Calculated properties

Hf3TiO8 (P-43m) was studied in GGA-PBEsol, where its isotropic shear modulus μ (Hill approximation) equals 56.80 GPa, its VRH Young's modulus equals 158.0 GPa, its stiffness matrix element C11 equals 418.9 GPa, its stiffness matrix element C12 equals 152.0 GPa and its stiffness matrix element C44 equals 29.32 GPa.
Ni4N3 (I4/mmm) was studied in SevenNet-l3i5 (machine-learned potential), where its isotropic shear modulus μ (Hill approximation) equals 42.74 GPa, its VRH Young's modulus equals 120.4 GPa, its stiffness matrix element C11 equals 283.8 GPa, its stiffness matrix element C12 equals 208.0 GPa, its stiffness matrix element C13 equals 175.6 GPa and its stiffness matrix element C33 equals 283.0 GPa.